CaBN (Cmcm)
functional: PBEsol, harmonic, at constant volume
harmonic heat capacity at 298 K by PBEsol: 53.7 J/(mol K)

rhombohedral HgCdSe$_{2}$ (R3m)
functional: PBEsol
lowest optical phonon at the zone centre (negative if imaginary): 25.31 cm⁻¹
mean linear thermal expansion coefficient at 300 K: 3.716 10⁻⁶/K
mean Grüneisen parameter at 300 K: 0.412
heat capacity at constant pressure at 300 K: 96.80 J/(mol K)
entropy at 298.15 K: 184.84 J/(mol K)

double perovskite barium zinc tungstate (Ba2ZnWO6)
functional: PBEsol, quasi-harmonic to first order, at constant pressure
heat capacity at constant pressure at 300 K by PBEsol: 209 J/(mol K)

fluorite-type nickel disilicide (NiSi2)
functional: PBEsol
mean linear thermal expansion coefficient at 300 K: 9.924 10⁻⁶/K
mean Grüneisen parameter at 300 K: 1.688
heat capacity at constant pressure at 300 K: 65.88 J/(mol K)
entropy at 298.15 K: 64.83 J/(mol K)
experimental value: linear thermal expansion coefficient 12.06 10⁻⁶/K, standard entropy 65.3 J/(mol K) (298 K)

A15 Mo$_{3}$Ge
functional: PET-OMAD-S (machine-learned potential)
mean linear thermal expansion coefficient at 300 K: 6.389 10⁻⁶/K
mean Grüneisen parameter at 300 K: 1.723
heat capacity at constant pressure at 300 K: 93.24 J/(mol K)
entropy at 298.15 K: 113.00 J/(mol K)

niggliite (PtSn), at 2 GPa
functional: PET-OMAD-S (machine-learned potential)
entropy at 298.15 K: 81.72 J/(mol K)

trigonal RuRh (P$\bar{3}$m1)
functional: PBEsol
entropy at 298.15 K: 58.00 J/(mol K)

monoclinic KBSe$_{2}$ (C2/c), element: K
functional: a learned potential, harmonic, on a structure that the potential relaxed and DFT didn't
ratio of the lowest phonon gap's upper edge to its lower (1 if there is no gap) by a learned potential: 2.12
zero-point energy by a learned potential: 44.5 meV per atom
vibrational entropy at 298 K by a learned potential: 133.6 J/(mol K)
mean frequency of K's vibrations by a learned potential: 96 cm⁻¹

HfCo2Si2 (I4/mmm)
functional: PBEsol
lowest optical phonon at the zone centre (negative if imaginary): 142.8 cm⁻¹
mean linear thermal expansion coefficient at 300 K: 7.601 10⁻⁶/K
mean Grüneisen parameter at 300 K: 1.710
heat capacity at constant pressure at 300 K: 108.85 J/(mol K)
entropy at 298.15 K: 122.00 J/(mol K)

zinc-blende aluminum phosphide (AlP)
functional: PBEsol
mean linear thermal expansion coefficient at 300 K: 2.889 10⁻⁶/K
mean Grüneisen parameter at 300 K: 0.451
heat capacity at constant pressure at 300 K: 41.32 J/(mol K)
entropy at 298.15 K: 42.46 J/(mol K)
experimental value: linear thermal expansion coefficient 4.5 10⁻⁶/K (zinc blende), heat capacity 42.04 J/(mol K) (298.15 K), standard entropy 11.3 cal/(mol K) (298 K)

BeTiSi (P63/mmc)
functional: PET-OMAD-S (machine-learned potential)
lowest optical phonon at the zone centre (negative if imaginary): 245.8 cm⁻¹
mean linear thermal expansion coefficient at 300 K: 7.837 10⁻⁶/K
mean Grüneisen parameter at 300 K: 1.037
heat capacity at constant pressure at 300 K: 57.33 J/(mol K)
entropy at 298.15 K: 50.73 J/(mol K)

cubic platinum diarsenide (PtAs$_{2}$) (Pa$\bar{3}$)
functional: PET-OMAD-S (machine-learned potential)
lowest optical phonon at the zone centre (negative if imaginary): 99.83 cm⁻¹
mean linear thermal expansion coefficient at 300 K: 7.770 10⁻⁶/K
mean Grüneisen parameter at 300 K: 1.531
heat capacity at constant pressure at 300 K: 70.50 J/(mol K)
entropy at 298.15 K: 92.64 J/(mol K)

rhombohedral Zr$_{2}$TiB$_{6}$ (R$\bar{3}$m)
functional: PET-OMAD-S (machine-learned potential)
mean linear thermal expansion coefficient at 300 K: 6.129 10⁻⁶/K
mean Grüneisen parameter at 300 K: 1.503
heat capacity at constant pressure at 300 K: 144.90 J/(mol K)
entropy at 298.15 K: 104.13 J/(mol K)

L12 AlCu$_{3}$
functional: PBEsol
mean linear thermal expansion coefficient at 300 K: 14.55 10⁻⁶/K
mean Grüneisen parameter at 300 K: 2.030
heat capacity at constant pressure at 300 K: 95.92 J/(mol K)
entropy at 298.15 K: 121.92 J/(mol K)
experimental value: AlCu3 (phase not stated): heat capacity 96.4 J/(mol K) (298 K)

tetragonal strontium metatantalate (SrTa$_{2}$O$_{6}$) (P4/mmm)
functional: r²SCAN, harmonic
ratio of the lowest phonon gap's upper edge to its lower (1 if there is no gap) by r2SCAN: 1
zero-point energy by r2SCAN: 62.2 meV per atom
vibrational entropy at 298 K by r2SCAN: 198.0 J/(mol K)
harmonic heat capacity at 298 K by r2SCAN: 176.4 J/(mol K)

orthorhombic BBO (BaB$_{2}$O$_{4}$) (P2$_{1}$2$_{1}$2$_{1}$)
functional: r²SCAN, harmonic, at constant volume
harmonic heat capacity at 298 K by r2SCAN: 106.4 J/(mol K)
experimental value: BaB2O4 (β, R3c): heat capacity 109 J/(mol K) (single crystal, 298 K)